Calculated properties

At the r2SCAN level, Ba3PaO6 (R-3) shows a 5p-projected electron count per Ba site in the occupied bands of 5.9, a normalized first moment of the occupied Ba 5p projected density of states about E_F of -10.52 eV, a 6d-projected electron count per Pa site in the occupied bands of 1.7, a normalized first moment of the occupied Pa 6d projected density of states about E_F of -2.42 eV, a 5f-projected electron count per Pa site in the occupied bands of 1.6 and a normalized first moment of the occupied Pa 5f projected density of states about E_F of -1.33 eV.